Calculations on ZrGa2 (Imma) with r2SCAN yield a distance to the convex hull of 0.0 meV atom⁻¹, a cohesive energy of 4.43 eV/atom, an electronic DOS g(E_F) of 0.15 per eV per atom, an unrenormalized Sommerfeld coefficient γ_0 of 1.05 mJ/(mol K²) and a calculated density of 7.33 g/cm³.
Calculations on cubic Laves phase YbFe2 (Fd-3m) with r2SCAN yield a distance to the convex hull of 166 meV atom⁻¹, a cohesive energy of 3.63 eV/atom, an electronic DOS g(E_F) of 1.00 per eV per atom, an unrenormalized Sommerfeld coefficient γ_0 of 7.05 mJ/(mol K²), a calculated density of 9.48 g/cm³ and a ΔH_f (incl. SOC) of 0.128 eV/atom.
Calculations on orthorhombic Pr2Ru3Ge5 (No. 72) with r2SCAN yield a distance to the convex hull of 0.0 meV atom⁻¹, an electronic DOS g(E_F) of 0.16 per eV per atom, an unrenormalized Sommerfeld coefficient γ_0 of 3.8 mJ/(mol K²) and a calculated density of 8.58 g/cm³.
With PBEsol+DMFT, we obtain for FeCoPd2P2 (P-4m2) a linear specific heat coefficient γ of 10.278 mJ/(mol K²).
Calculations on tetragonal MgAg12Ga3 (No. 123) with r2SCAN yield a distance to the convex hull of 29 meV atom⁻¹, a cohesive energy of 2.81 eV/atom, an electronic DOS g(E_F) of 0.31 per eV per atom, an unrenormalized Sommerfeld coefficient γ_0 of 11.7 mJ/(mol K²) and a calculated density of 9.29 g/cm³.
Calculations on tetragonal Zr5Co2Pd (No. 140) with r2SCAN yield a distance to the convex hull of 65 meV atom⁻¹, a cohesive energy of 5.53 eV/atom, an electronic DOS g(E_F) of 0.77 per eV per atom, an unrenormalized Sommerfeld coefficient γ_0 of 14.48 mJ/(mol K²) and a calculated density of 7.61 g/cm³.
With r2SCAN, we obtain for LaYNi4In2 (Pmm2) a distance to the convex hull of 16 meV atom⁻¹, a cohesive energy of 4.37 eV/atom, an electronic DOS g(E_F) of 0.47 per eV per atom, an unrenormalized Sommerfeld coefficient γ_0 of 8.88 mJ/(mol K²) and a calculated density of 7.78 g/cm³.
With r2SCAN, we obtain for tetragonal CaY2SnC (No. 123) a distance to the convex hull of 22 meV atom⁻¹, a cohesive energy of 4.93 eV/atom, an electronic DOS g(E_F) of 0.09 per eV per atom, an unrenormalized Sommerfeld coefficient γ_0 of 1.00 mJ/(mol K²), a calculated density of 4.87 g/cm³ and a ΔH_f (incl. SOC) of -0.690 eV/atom.
Calculations on tetragonal Cs3In2I5Br2 (No. 139) with r²SCAN+rVV10 yield a distance to the convex hull of 53 meV atom⁻¹, a cohesive energy of 2.75 eV/atom, an electronic DOS g(E_F) of 0.15 per eV per atom, an unrenormalized Sommerfeld coefficient γ_0 of 4.3 mJ/(mol K²), a calculated density of 4.38 g/cm³ and a ΔH_f (incl. SOC) of -1.252 eV/atom.
Calculations on tetragonal Pt3Ni2Cd (No. 123) with PBEsol+DMFT yield a linear specific heat coefficient γ of 46.218 mJ/(mol K²).
With r2SCAN, we obtain for Sc3InS6 (R3) a C_V,m at 50 K of 48 J/(mol K), a C_V,m at 100 K of 128 J/(mol K), a C_V,m at 200 K of 203 J/(mol K), a C_V,m at 298 K of 226 J/(mol K), a C_V,m at 600 K of 243 J/(mol K) and a C_V,m at 1000 K of 247 J/(mol K).
Calculations on monoclinic Ca4Ni4Ga (No. 12) with PBEsol+DMFT yield a linear specific heat coefficient γ of 14.445 mJ/(mol K²).
Calculations on orthorhombic Fe3B4 (No. 71) with PBEsol+DMFT yield a linear specific heat coefficient γ of 45.717 mJ/(mol K²).
Calculations on Pd2CuAl (Fm-3m) with r2SCAN yield a distance to the convex hull of 13 meV atom⁻¹, a cohesive energy of 4.55 eV/atom, an electronic DOS g(E_F) of 0.39 per eV per atom, an unrenormalized Sommerfeld coefficient γ_0 of 3.68 mJ/(mol K²) and a calculated density of 9.28 g/cm³.
With r2SCAN, we obtain for orthorhombic BaMg2Au3 (No. 63) a distance to the convex hull of 23 meV atom⁻¹, a cohesive energy of 3.29 eV/atom, an electronic DOS g(E_F) of 0.43 per eV per atom, an unrenormalized Sommerfeld coefficient γ_0 of 6.00 mJ/(mol K²), a calculated density of 8.94 g/cm³ and a ΔH_f (incl. SOC) of -0.669 eV/atom.
Calculations on hexagonal Nb2ZnC (No. 194) with PBEsol+DMFT yield a linear specific heat coefficient γ of 2.628 mJ/(mol K²).
Calculations on hexagonal Zr6Ge2B (No. 189) with r2SCAN yield a distance to the convex hull of 39 meV atom⁻¹, a cohesive energy of 6.02 eV/atom, an electronic DOS g(E_F) of 0.69 per eV per atom, an unrenormalized Sommerfeld coefficient γ_0 of 14.67 mJ/(mol K²) and a calculated density of 6.80 g/cm³.
Calculations on tetragonal V5Ni4Pd (No. 123) with r2SCAN yield a distance to the convex hull of 51 meV atom⁻¹, a cohesive energy of 4.77 eV/atom, an electronic DOS g(E_F) of 0.81 per eV per atom, an unrenormalized Sommerfeld coefficient γ_0 of 19.2 mJ/(mol K²) and a calculated density of 8.12 g/cm³.
Calculations on rhombohedral ScCuAu4Zn2 (No. 166) with r2SCAN yield a distance to the convex hull of 69 meV atom⁻¹, a cohesive energy of 3.45 eV/atom, an electronic DOS g(E_F) of 0.32 per eV per atom, an unrenormalized Sommerfeld coefficient γ_0 of 5.92 mJ/(mol K²), a calculated density of 13.13 g/cm³ and a ΔH_f (incl. SOC) of -0.389 eV/atom.
With r2SCAN, we obtain for monoclinic Ti2FeSb (No. 11) a distance to the convex hull of 137 meV atom⁻¹, a cohesive energy of 4.44 eV/atom, an electronic DOS g(E_F) of 0.53 per eV per atom, an unrenormalized Sommerfeld coefficient γ_0 of 5.00 mJ/(mol K²), a calculated density of 6.85 g/cm³ and a ΔH_f (incl. SOC) of -0.296 eV/atom.
Calculations on Li2TiO3 (C2/c) with r²SCAN+U, harmonic, at constant volume yield a vibrational heat capacity C_v at 298 K from r2SCAN+U harmonic phonons of 109.8 J/(mol K). Experimentally, Li2TiO3 (A) has a heat capacity of 109.65 J/(mol K) (298 K).
Calculations on monoclinic Ge5F12 (No. 14) with r²SCAN+rVV10 yield a 50 K vibrational entropy of 61 J/(mol K), a 100 K vibrational entropy of 165 J/(mol K), a 200 K vibrational entropy of 343 J/(mol K), a 298 K vibrational entropy of 479 J/(mol K), a 600 K vibrational entropy of 750 J/(mol K) and a 1000 K vibrational entropy of 960 J/(mol K).
Calculations on tetragonal LiBa2RuO6 (No. 139) (in the unit cell of LiSr2RuO6) with PBEsol+DMFT yield a linear specific heat coefficient γ of 16.37 mJ/(mol K²).
Calculations on tetragonal SrTiPt (No. 129) with r2SCAN yield a distance to the convex hull of 41 meV atom⁻¹, a cohesive energy of 4.77 eV/atom, an electronic DOS g(E_F) of 0.85 per eV per atom, an unrenormalized Sommerfeld coefficient γ_0 of 6.03 mJ/(mol K²), a calculated density of 7.34 g/cm³ and a ΔH_f (incl. SOC) of -0.723 eV/atom.